First-principles data

| Compound | Symmetry | Functional | Result |
|---|---|---|---|
| ZrPtSi2 | Cmcm | DFT-r2SCAN | elastic modulus c44 82.2 GPa; elastic modulus c55 89.0 GPa; elastic modulus c66 89.6 GPa |
| MgHfWO6 | P42nm | DFT-r2SCAN | dE_g/dP 14.2 meV/GPa; theoretical hydrostatic deformation potential of the gap (dE_g/dlnV) -2.62 eV; theoretical aV (lowest direct gap) -2.99 eV; bulk modulus B 184 GPa |
| vanadium chromium boride (VCrB4) | I-4m2, #119 | DFT-r2SCAN | DOS at EF 0.32 per eV per atom |
| Li2B2Se5 | C2/c, #15 | DFT-r2SCAN | αe 0.841; polaron binding energy for electrons 34 meV; e⁻ polaron eff. mass 0.93 m_e; Fröhlich α (holes) 0.870; binding energy E_pol of a hole polaron 36 meV; h⁺ polaron eff. mass 1.1 m_e |